DFT results

* MnFe4Si3 (Amm2): DFT (r2SCAN) (remark: the magnetic order is undecided) total magnetic moment 10.5 μB per formula unit
* NiMnOF2 (P-1): r²SCAN+U total magnetic moment 3.0 μB per formula unit
* Hf2NbTe2 (I4/mmm): r²SCAN+rVV10 total magnetic moment 0.00 μB per formula unit
* dysprosium oxymolybdate (P2/c): DFT (r2SCAN) (remark: 4f moments left out) total magnetic moment 0.00 μB per formula unit
* Sc2Mg3Ni2Cu3Sb5 (Imm2): DFT (r2SCAN) total magnetic moment 0.00 μB per formula unit
* tetragonal strontium magnesium tungstate: hybrid DFT (HSE06) total magnetic moment 0.00 μB per formula unit
* Nb2MoCN2 (Amm2): DFT (r2SCAN) total magnetic moment 0.00 μB per formula unit
* Zn3Ru2OsF18 (P3): DFT-PBEsol (remark: another spin order may be lower) total magnetic moment 6.0 μB per formula unit
* V4Se8SI4 (P4/nmm): r²SCAN+rVV10 total magnetic moment 0.00 μB per formula unit
* KMnFeO4 (P1): r²SCAN+U (remark: the magnetic order is undecided) total magnetic moment 2.00 μB per formula unit
* Li4Ca3F10 (I4/mmm): DFT (r2SCAN) total magnetic moment 0.00 μB per formula unit
* Cr2Fe3Al3 (Immm): DFT (r2SCAN) total magnetic moment 0.00 μB per formula unit
* YSiBr (P-3m1): rev-vdW-DF2 total magnetic moment 0.00 μB per formula unit
* Zr4Nb2Fe3Zn3 (C2/m): DFT-PBEsol (remark: another spin order may be lower) total magnetic moment 2.08 μB per formula unit
* NaCoGe3O8 (Pc): DFT (r2SCAN) (remark: another spin order may be lower) total magnetic moment 4.00 μB per formula unit
* Heusler Co2FeGa: r²SCAN+rVV10 total magnetic moment 5.15 μB per formula unit
* Ca2Ni3Si2 (Pmma): DFT-PBE total magnetic moment 0.00 μB per formula unit
* Sc6Os6Ga16Al (Fm-3m): DFT (r2SCAN) total magnetic moment 0.00 μB per formula unit
* YScO2 (R-3m): DFT-PBEsol total magnetic moment 0.00 μB per formula unit
* CoCu2 (P-62m): DFT (r2SCAN) (remark: another spin order may be lower) total magnetic moment 1.77 μB per formula unit
* Ag6HgS7 (R3): DFT (r2SCAN) total magnetic moment 0.00 μB per formula unit
* Mn2FePtPd2 (P4mm): WC (remark: not the ground state) total magnetic moment 12.12 μB per formula unit
* Y2RuH6 (Fm-3m): DFT-PBEsol total magnetic moment 0.00 μB per formula unit
* ArHgAs4O6 (P6/mmm): vdW-DF3-opt2 total magnetic moment 0.00 μB per formula unit
* MnRuI6 (C2/m): rev-vdW-DF2 (remark: another spin order may be lower) total magnetic moment 4.44 μB per formula unit
* Rh2CrSn (P4/mmm): DFT (r2SCAN) total magnetic moment 0.00 μB per formula unit
* Cr3PO7 (R3m): PBE+U (remark: another spin order may be lower) total magnetic moment 9.00 μB per formula unit
* Y2Ir12Si7 (P-3): DFT (r2SCAN) total magnetic moment 0.00 μB per formula unit
* Na3CuAl4O8 (P1): hybrid DFT (HSE06) total magnetic moment 0.00 μB per formula unit
* Mn2V2Cr3Ru (Pmmm): DFT (LDA) (remark: another spin order may be lower) total magnetic moment 1.49 μB per formula unit
* SrFeO2 (P4/mmm): DFT-PBE (remark: other calculations of this phase find no net moment) total magnetic moment 2.94 μB per formula unit
* MnGa4 (Im-3m): rVV10 total magnetic moment 0.00 μB per formula unit